Cs2KPdCl5F (space group Cm, #8) was studied in DFT (PBEsol), where its unit cell volume (20 atoms) equals 560.6 Å³.

barium strontium lanthanum oxide (Ba2SrLa4O9) (space group R3, #146) was studied in PBEsol+D3, where its unit cell volume (hexagonal axes, 48 atoms) equals 897.7 Å³ and its volume per atom equals 18.70 Å³.

the Ta-Ag compound Ta2Ag (space group I4/mmm, #139) was studied in LAK, where its unit cell volume equals 112.7 Å³, its number of atoms in the cell equals 6 and its volume per atom equals 18.79 Å³.

Within DFT (r2SCAN), Ga3B2NSb4 (space group R3m) is found to have a unit cell volume (hexagonal axes) of 623.3 Å³ and a number of formula units Z of 3.